First-principles data

[HSE06] Ti6AlInN2 (space group Fm-3m): volume of the conventional unit cell = 562.8 Å³, number of formula units Z = 4